formula  symmetry  case  method  Néel temperature by the fit to orders [K]
Mg₃NiS₄  Pm3̄m, no. 221  transition: Néel  r2SCAN+rVV10 fit to orders, Monte Carlo  659
Rb2CuFeCl6  Fm-3m  transition: Néel  r2SCAN+rVV10 fit to orders, Monte Carlo  63